First-principles data

At the r2SCAN level, cubic AgTe3 (silver telluride) in Im-3m, cubic shows a ρ of 7.13 g/cm³, a formation energy ΔE_cp relative to the most competing phases of 28 meV/atom, a cohesive energy of 2.43 eV/atom and a density of states at the Fermi level of 0.63 per eV per atom.
At the LDA level, a sheet of SbSeCl in C2/m (2 layers) shows a conduction band minimum below the vacuum level of 5.13 eV.
At the HSE06 + SOC level, Si0.34375Ge0.65625/Si0.09375Ge0.90625 on Ge(001) shows a conduction band lineup (second layer measured from the first layer) of 0.182 eV, a valence band lineup (first layer measured from the second layer) of -0.142 eV, a calculated bandgap of the first layer of 0.737 eV and a calculated bandgap of the second layer of 0.776 eV.
At the Boltzmann equation in r2SCAN level, orthorhombic Al2ZnGeN4 in Pmn2_1, orthorhombic (temperature: 300) shows a direction-averaged lattice contribution to the thermal conductivity at room temperature from Boltzmann transport theory at the r2SCAN level of 73.47 W/m-K, a lattice thermal conductivity along the least conductive direction at room temperature (r2SCAN) of 65.55 W/m-K, a r2SCAN anisotropy ratio (max/min) of the lattice thermal conductivity κ_L at room temperature of 1.19, an average frequency-normalised phonon broadening at room temperature at the r2SCAN level of 0.4 % and a ratio of coherence conductivity κ_c to total lattice thermal conductivity κ_L at room temperature (BTE with the r2SCAN functional) of 0.21 %.
At the r2SCAN+rVV10 level, monoclinic HgCu2SiTe2Se2 in C2, monoclinic shows a particle flatness (Wulff model) of 1.252 and an average surface energy γ_avg of the Wulff particle of 0.49 J m⁻².
According to Stillinger-Weber (force field), trigonal ZnHg5S2Te4 in P3m1, trigonal has a minimum optical phonon frequency ω_min at the Γ point (imaginary modes negative) of 20.99 cm^-1.
At the r2SCAN+rVV10 level, rhombohedral Rb3Cu3P2 (rubidium copper phosphide) in R-3m, rhombohedral shows a splitting of the top two valence bands of 0.13 eV.
At the PBEsol level, tetragonal ScGeSb in P4/nmm, tetragonal shows an E_f of -0.58 eV/atom.